First-principles data

Formula & Space group & Functional & Result \\
\hline
Ti9Al3C2N & P-3m1 & MACE-MPA-0 (machine-learned potential) & volume of the conventional unit cell 213.9 Å³; number of formula units Z 1 \\
MgAg2SiS4 & I-4 & r²SCAN+rVV10 & volume of the conventional unit cell 341.9 Å³; number of atoms in the cell 16 \\
Ba2Pt4InSn & P-3m1 & SevenNet-0 (machine-learned potential) & volume of the conventional unit cell 208.1 Å³; number of formula units Z 1 \\
rhombohedral CuNi$_2$Co & R-3m & r²SCAN+rVV10 & volume of the conventional unit cell (hexagonal axes, 12 atoms) 127.9 Å³ \\
monoclinic ordered Cd$_{0.6}$Zn$_{0.4}$S & C2 & r2SCAN & volume of the conventional unit cell 457.0 Å³; number of atoms in the cell 20 \\
monoclinic FeNa$_2$F$_5$ & C2/c & PBE+U & volume of the conventional unit cell 447.7 Å³; number of formula units Z 4 \\
dyscrasite (Ag$_3$Sb) & Pmm2 & r2SCAN & volume of the conventional unit cell (Z = 1) 78.85 Å³; volume per atom 19.71 Å³ \\
GaAl4AsSb4 & R3m & r2SCAN & volume of the conventional unit cell (hexagonal axes) 846.6 Å³; number of formula units Z 3; volume per atom 28.22 Å³ \\
rhombohedral SnBi$_2$MgO$_6$ & R3 & MACE-MPA-0 (machine-learned potential) & volume of the conventional unit cell (hexagonal axes) 413.4 Å³; number of atoms in the cell 30 \\
hexagonal W$_2$Ti$_3$Si$_3$ & P6$_3$/mcm & r2SCAN & volume of the conventional unit cell (16 atoms) 241.9 Å³ \\
ZnBi2ZrO6 & R3 & r2SCAN & volume of the conventional unit cell (hexagonal axes) 414.3 Å³; number of atoms in the cell 30 \\
GaAl3InBP6 & Cm & HSE06 & volume of the conventional unit cell (Z = 2) 470.6 Å³; volume per atom 19.61 Å³ \\
rhombohedral cadmium tellurite & R-3 & r²SCAN+rVV10 & volume of the conventional unit cell (hexagonal axes, Z = 6) 489.0 Å³ \\
BaHCl & P4/nmm & vdW-DF-cx & volume of the conventional unit cell 134.5 Å³; number of formula units Z 2 \\
triclinic RhOsSb$_5$Se & P1 & r²SCAN+rVV10 & volume of the conventional unit cell (16 atoms) 387.7 Å³ \\
tetragonal NbTaHfC$_3$ & I4mm & PBEsol & volume of the conventional unit cell 136.1 Å³; number of atoms in the cell 12 \\
tetragonal SnCu$_2$SiP$_4$ & I-4 & r2SCAN & volume of the conventional unit cell 309.0 Å³; number of formula units Z 2 \\
RbYMnTe3 & Cmcm & r²SCAN+rVV10 & volume of the conventional unit cell 822.5 Å³; number of atoms in the cell 24 \\
In3BN4 & P3m1 & LDA & volume of the conventional unit cell (8 atoms) 101.7 Å³ \\
orthorhombic cesium metazirconate & Cmcm & r²SCAN+rVV10 & volume of the conventional unit cell 607.9 Å³; number of formula units Z 4 \\
KLiSn & I4/mmm & r2SCAN & volume of the conventional unit cell 394.0 Å³; number of atoms in the cell 12 \\
InTeS & Cmcm & HSE06 & volume of the conventional unit cell (Z = 4) 317.5 Å³ \\
tetragonal Hg$_2$Pt & P4/mmm & HSEsol & volume of the conventional unit cell (3 atoms) 64.65 Å³ \\
cubic MgAu$_2$Ce & Fm-3m & PET-OMat-S (machine-learned potential) & volume of the conventional unit cell 352.6 Å³; number of atoms in the cell 16 \\
SbP3 & R3 & r²SCAN+D4 & volume of the conventional unit cell (hexagonal axes) 271.3 Å³; number of formula units Z 3 \\
monoclinic Sc$_2$ErTl$_3$Te$_6$ & C2/m & r²SCAN+rVV10 & volume of the conventional unit cell (24 atoms) 765.4 Å³ \\
orthorhombic uranium rhodium germanide & Pnma & r2SCAN & volume of the conventional unit cell 227.8 Å³; number of atoms in the cell 12 \\
tetragonal Hf$_{16}$Zr$_8$Ge$_7$RuO$_{64}$ & P-42m & r2SCAN & volume of the conventional unit cell (96 atoms) 1044 Å³; volume per atom 10.88 Å³ \\
LiRu2Os3B9 & P-62m & r2SCAN & volume of the conventional unit cell (Z = 2) 289.2 Å³ \\
CrB-type YGe & Cmcm & r2SCAN & volume of the conventional unit cell 181.8 Å³; number of formula units Z 4 \\
tetragonal NaCsH$_2$I$_4$ & I422 & PET-MAD-S 1.6 (machine-learned potential) & volume of the conventional unit cell 587.5 Å³; number of formula units Z 2 \\
orthorhombic RhPtMo$_2$ & Cmmm & r2SCAN & volume of the conventional unit cell (8 atoms) 118.5 Å³ \\